At the r2SCAN level, KHfO(AsO4) [C2/c] shows a nearest neighbours (As–O) of 1.69 Å, a nearest neighbours (Hf–O) of 1.99 Å and a nearest neighbours (K–O) of 2.51 Å.
At the r²SCAN+rVV10 level, TlGeI3 [Pnma] shows a nearest neighbours (Ge–I) of 2.84 Å and a nearest neighbours (Tl–I) of 3.57 Å.